First-principles data

titanium nickel carbide Ti₄Ni₂C (Fd-3m) by r²SCAN+DMFT at 600 K with a fixed double counting → relative DMFT spectral weight of the magnetic ions at the poorer gap edge (taken as 0 for no gap or a gap set by a wide band) 0.00 %, electronic heat capacity coefficient by DMFT 19.04 mJ/(mol K²)